Computed values

1. NbPd3Zn2 (space group No. 123): PBEsol (remark: without LO-TO splitting) highest-frequency Γ mode without LO–TO splitting 219 cm⁻¹
2. Y4Be3O9 (space group No. 146): r2SCAN crystallographic density D_x 4.76 g/cm³, energy above the lowest-energy combination of other phases 162 meV per atom, cohesive energy E_c 6.71 eV atom⁻¹
3. CdPdTeO6 (space group No. 163): r2SCAN electron density-of-states effective mass 5.3 m₀, effective density of states in the conduction band at 300 K 3.1e+20 cm⁻³, energy separation to the next conduction band 0.09 eV, valence-band hole effective mass 3.5 m₀, hole DOS effective mass 9.1 m₀, valence band effective density of states N_v at 300 K 6.9e+20 cm⁻³
4. Ti2Rh (space group No. 139), +3% uniaxial strain along [001]: HSE06 atomic volume 15.3 Å3/atom
5. ordered Cd0.25Zn0.75Se (space group No. 115), Se_Zn, site 1d at 0 0 0.5: r2SCAN+rVV10 with HSE06 band edges (2+/+) thermodynamic transition level above the valence band edge 0.16 eV, (2+/+) thermodynamic transition level below the conduction band edge 1.95 eV, (+/0) thermodynamic transition level above the valence band edge 0.63 eV, (+/0) thermodynamic transition level below the conduction band edge 1.48 eV, (0/-) thermodynamic transition level above the valence band edge 1.69 eV, (0/-) thermodynamic transition level below the conduction band edge 0.42 eV
6. MoP3O9 (space group No. 9): r2SCAN+U asymptotic Curie temperature -0.40 K
7. MgCu5 (space group P-62m): r2SCAN atomic volume 12.5 Å3/atom
8. Mo7RhNi2 (space group No. 156): v2-sregTM calculated band gap E_g 0.00 eV
9. Y2In4O9 (space group No. 165): r2SCAN crystallographic density D_x 6.27 g/cm³, energy above the lowest-energy combination of other phases 42 meV per atom, cohesive energy E_c 5.36 eV atom⁻¹
10. beta-Li3PO4: r2SCAN (remark: signs depend on the cell's orientation) ionic contribution to the Pockels coefficient r33 0.82 pm/V, ionic contribution to the Pockels coefficient r13 -0.44 pm/V, ionic contribution to the Pockels coefficient r23 -0.42 pm/V, ionic contribution to the Pockels coefficient r51 -0.32 pm/V, ionic contribution to the Pockels coefficient r42 -0.31 pm/V
11. La4IrAu2 (space group No. 12): r2SCAN average atomic basin volume of lanthanum from Bader analysis 28.9 Å³, average atomic basin volume of iridium from Bader analysis 35.3 Å³, average atomic basin volume of gold from Bader analysis 31.6 Å³
12. Ca2Pd2Pt (space group No. 15): r2SCAN reflectance at 450 nm 49 %, reflectance at 550 nm 48 %, reflectance at 633 nm 49 %, reflectance at 650 nm 50 %
13. KV2Br6 (space group No. 12): r2SCAN+U+rVV10 saturation magnetization 0.21 T, spin polarization at E_F 100 %
14. Fr2TlF3 (space group No. 63): r2SCAN hull distance 0.0 meV per atom, crystallographic density D_x 7.30 g/cm³, spin-orbit-corrected formation energy per atom -2.452 eV atom⁻¹
15. Fr2Ni3Se4 (space group No. 69): r2SCAN+rVV10 electron effective mass along the a axis 0.65 m₀, m_e* along b 1.2 m₀, m_e*[001] 2.0 m₀
16. NbVCu2Ge4 (space group No. 99): PET-OMAD-S (machine-learned potential) wavenumber of the lowest-lying optical phonon at the Brillouin zone centre (negative if imaginary) 100.8 cm⁻¹
17. MnRh (space group No. 221), +2.4% biaxial strain in the (110) plane, other dimensions held: PBEsol+DMFT largest lasting magnetic moment of any d shell in the paramagnetic regime 3.886 μB, largest instantaneous d-shell magnetic moment 4.001 μB
18. KHgZnF6 (space group No. 163): r2SCAN atomic volume 16.9 Å3/atom
19. In7Se2S7 (space group No. 164): r2SCAN+rVV10 bulk elastic modulus 33 GPa
20. tetradymite-type Bi2Te2Se (space group R-3m): r2SCAN+rVV10 average Bi vibrational frequency ω_av 72 cm⁻¹, average Te vibrational frequency ω_av 96 cm⁻¹, average Se vibrational frequency ω_av 110 cm⁻¹
21. Na2TlAsBr6 (space group No. 146): r2SCAN+rVV10 electron density-of-states effective mass 5.8 m₀, effective density of states in the conduction band at 300 K 3.5e+20 cm⁻³, energy separation to the next conduction band 0.00 eV, valence-band hole effective mass 0.62 m₀, hole DOS effective mass 0.59 m₀, valence band effective density of states N_v at 300 K 1.1e+19 cm⁻³
22. PrPt5 (space group No. 191): r2SCAN ε′(633 nm) -7.6, dielectric loss factor ε″ at 633 nm wavelength 25
23. CIN (space group No. 59): r2SCAN+D3(BJ) formation enthalpy 0.42 eV atom⁻¹; vs measured: CIN (R3m): formation enthalpy 39.71 kcal/mol (298 K)
24. hexagonal Li3P: r2SCAN average Li vibrational frequency ω_av 332 cm⁻¹, average P vibrational frequency ω_av 223 cm⁻¹